Computed values

compound  space group  theory  clamped-ion dielectric permittivity ε(∞)  index of refraction  double refraction  below-gap reflectance  optical polarizability [Å³ per formula unit]
Ba(OH)Br·2H2O  P4/nmm, no. 129  HSE06  2.83  1.68  0.052  0.065  10.8